At the r2SCAN+rVV10 level, non-crystalline Si0.44N0.32C0.24 (2.489 g/cc) (remark: a learned potential made the glass; this method failed its lab check; its conductivities tend to be low) shows a thermal conductivity at 600 K from Allen-Feldman theory of 1.36 W/m·K.

At the r2SCAN meta-GGA level, LiCdPO4 (space group Pna21) shows a vibrational Helmholtz free energy at 50 K of 81 meV/atom, a vibrational Helmholtz free energy at 100 K of 79 meV/atom, a vibrational Helmholtz free energy at 200 K of 70 meV/atom, a vibrational Helmholtz free energy at 298 K of 54 meV/atom, a vibrational Helmholtz free energy at 600 K of -28 meV/atom and a vibrational Helmholtz free energy at 1000 K of -190 meV/atom.

At the DFT (PBEsol) level, the Mn_Sb defect (6-fold site) in YSb4Te7 (space group P-3m1) (substitution level 1/12) shows a D(E) averaged from about 0.4 eV below to about 0.4 eV above EF of 0.389 states/eV per atom, a spin polarization around the Fermi energy of -2.74 %, a total magnetization of the cell of 4.928 μ_B and a maximum local spin moment of 4.663 μ_B.

At the r2SCAN with spin–orbit coupling level, Bi3SeS3 (space group P21/m) (remark: The undoped crystal's own electrons and holes change the coefficient by 10 μV/K or more up to 10²¹ per cm³ at 300 K, up to 10²¹ at 600 K and up to 10²¹ at 900 K, and the second set's often at heavier doping and lower temperature too. Those values, of which some even have their sign reversed, hang on the overlap, and on giving electrons and holes the same relaxation time. r2SCAN can close a real gap. HSE06 gives these bands no gap) shows a Seebeck coefficient at zero doping and T = 300 K of -3 uV/K, a Seebeck coefficient at zero doping and T = 600 K of -7 uV/K and a Seebeck coefficient at zero doping and T = 900 K of -12 uV/K.

At the r2SCAN with HSE06 band edges level, the As_Sb defect in half-Heusler YNiSb (at the chemical potential limit most favorable to the defect) shows a formation energy (charge 0, Fermi level at VBM) of 0.67 eV.

At the r2SCAN+rVV10 level, Na2ScGaI6 (sodium scandium gallium iodide) (space group R3) shows a Sc-site Vzz of -0.025 ×10²¹ V/m², an asymmetry parameter of the electric field gradient at Sc of 0.00, a modulus of the scandium nuclear quadrupole coupling e²Qq/h of 0.134 MHz, a Sc NQR frequency ν_NQR (highest line) of 0.029 MHz, a Ga-site Vzz of 0.021 ×10²¹ V/m² and an asymmetry parameter of the electric field gradient at Ga of 0.00.

At the r2SCAN+rVV10 level, Pnma Ca2Ge(001) on Fm-3m KI(100) shows a separation work of 0.384 J/m², a shortest interfacial contact distance of 3.21 Å and a dipole-induced potential shift at the interface of 0.893 eV.

According to r2SCAN+rVV10, Sr3PtSb2 (strontium platinum antimonide) (space group Pnma) has an energy above hull (E_hull) of 14 meV/atom, a cohesive energy Ec of 4.08 eV atom⁻¹, a D_calc of 6.19 g/cc and an energy of formation including the spin-orbit interaction of -1.145 eV atom⁻¹.